DFT results

Ni8GeSi7 [P-1] was studied in DFT-r2SCAN, where its elastic constant (C11) equals 321 GPa, its elastic constant (C12) equals 44.1 GPa, its elastic constant (C13) equals 157 GPa, its elastic constant (C22) equals 325 GPa, its elastic constant (C23) equals 161 GPa and its elastic constant (C33) equals 229 GPa.

Within DFT-PBEsol, the Mg-Zn-Al compound Mg7Zn2Al2 [C2/m] is found to have a bulk modulus of 49 GPa.

magnesium nitride (Mg3N2) [P6_3/mmc] was studied in DFT-r2SCAN, where its static dielectric constant equals 13.0.

Within PET-MAD-S 1.6 (machine-learned potential), Sr2CaNBi [P4/mmm] is found to have a formation energy of -1.12 eV per atom.

Within DFT (LDA), barium strontium oxide (BaSr2O3) [Immm] is found to have a calculated band gap of 2.23 eV.

Within DFT-r2SCAN, barium nickel sulfide (BaNi2S4) [P2_1/m] (for T = 600 K) is found to have a frequency below which heat is carried (50%) of 48 cm-1 and a frequency below which heat is carried (90%) of 169 cm-1.

Br on Se's site in 2H-WSe2 [P63/mmc] (in the growth that favours it most) was studied in r2SCAN+rVV10 with HSE06 band edges, where its formation energy with Fermi level at valence band top (charge +1) equals 0.84 eV, its formation energy with Fermi level at valence band top (charge 0) equals 2.05 eV and its formation energy with Fermi level at valence band top (charge -1) equals 3.62 eV.

barium nickel arsenide (BaNiAs2) [Fmm2] was studied in DFT-r2SCAN, where its interband ε2 (3 eV) equals 8.3 and its interband ε2 (5 eV) equals 7.7.

Within DFT-HSE06, VSb3(PO4)6 [P1] is found to have a calculated least direct gap of 2.69 eV and a calculated band gap with spin-orbit coupling of 2.70 eV.

the La-Nb-Sn compound LaNb6Sn6 [P6/mmm] was studied in DFT-r2SCAN, where its field gradient Vzz (La) equals -3.59 ×10²¹ V/m², its field gradient's asymmetry (La) equals 0.00, its quadrupole coupling size (La) equals 17.9 MHz, its highest NQR line (La) equals 3.83 MHz, its field gradient Vzz (Nb) equals -10.2 ×10²¹ V/m² and its field gradient's asymmetry (Nb) equals 0.96.

Substitutional F on the Te site in zinc telluride (ZnTe) [F-43m] was studied in r2SCAN+rVV10 with HSE06 band edges, where its zero phonon line (electron capture at charge 0) equals 1.56 eV, its relaxation energy (electron capture at charge 0) equals 1.27 eV, its mean phonon energy (electron capture at charge 0) equals 9 meV, its lower bound on the Huang Rhys factor (electron capture at charge 0) equals 149.1 and its classical barrier to nonradiative capture (electron capture at charge 0) equals 0.02 eV.

A (11-1)-oriented surface of C4H8K2N4NiO10 [P2_1/c] (top layer K (out of KHO), then O (out of CHON), a half-occupied layer of C2O2, H2O2, ON, KHO, C, CHN (out of CHON), HO (out of KHO) and HO) was studied in r2SCAN+U+rVV10, where its surface energy equals 0.37 J/m².